Calculated properties

| Crystal | Space group | Functional | Result |
|---|---|---|---|
| rhombohedral GeTe | - | HISS+SOC | unit cell volume (hexagonal axes, 6 atoms) 167.2 Å³ |
| RhCu2 | P-3m1 | DFT-r2SCAN | unit cell volume 37.26 Å³; number of atoms in the cell 3 |